AgCdAlTe3 (Cm), substitutional fluorine impurity at the tellurium site (F_{Te}), 2a (0.5, 0, 0.26), allowed μi giving the lowest defect ΔHf by r²SCAN+rVV10 with HSE06 band edges => formation energy ΔEf with the Fermi level at the center of the bandgap 2.26 eV